Computed values

monoclinic ZrYCa2As4 [P2/m, monoclinic] by DFT-r2SCAN → avg. Im ε_inter for λ from 800 to 2500 nm 14
Be8BCl3F16 [Imm2] by DFT-r2SCAN → E_form -3.15 eV per atom
rhombohedral Cu3Pt [R-3m, rhombohedral], on the lattice of PtNi3 by DFT-r2SCAN → lowest zone-center optical phonon frequency (negative if imaginary) 70.97 cm⁻¹
Pt2Si (112) contact on InGaN2 (100) [wurtzite (11-20)] by r²SCAN+rVV10 with HSE06 band edges (remark: this method failed a lab check: a barrier's change between two metals on one substrate) → electron Schottky barrier 0.22 eV, hole Schottky barrier 1.37 eV
monoclinic NbTaCN [C2, monoclinic] by SevenNet-l3i5 (machine-learned potential) → E_form -0.80 eV per atom
tetragonal Pt9Ta2Mg [P4/mmm, tetragonal] by DFT-r2SCAN → Ta 5d projected DOS at the Fermi level (states/eV per Ta atom) 0.17, Pt 5d projected DOS at the Fermi level (states/eV per Pt atom) 0.046
rhombohedral GaIn3As4 [R3m, rhombohedral] by DFT-PBEsol → lowest zone-center optical phonon frequency (negative if imaginary) 35.48 cm⁻¹, mean phonon thermal conductivity κph at a temperature of 300 K 13.84 W/(m·K), lattice thermal conductivity κ⊥ (normal to c) at 300 K 14.22 W/(m·K), directionally averaged lattice thermal conductivity at 300 K without isotope scattering 13.89 W/(m·K) [lab value: Ga0.25In0.75As (alloy, F-43m): thermal conductivity = 0.08 W/(cm K) (polycrystal, 300 K)]
monoclinic InCdAgS3 [Cm, monoclinic] by GW (G0W0@r²SCAN) → quasiparticle renormalization factor Z at the VBM 0.75, quasiparticle weight at the conduction band minimum 0.80